First-principles data

- monoclinic Ru$_{2}$BaO$_{7}$ in C2, #5: r2SCAN volume of the conventional unit cell (20 atoms) 269.2 Å³
- Lu2S3 in R-3c: r2SCAN unit-cell volume (hexagonal axes, 30 atoms) 713.8 Å³